First-principles data

## orthorhombic B1 Ca2 F1 N2 (Pnma)
r2SCAN results
C44: 14.2 GPa
C55: 45.1 GPa
C66: 39.0 GPa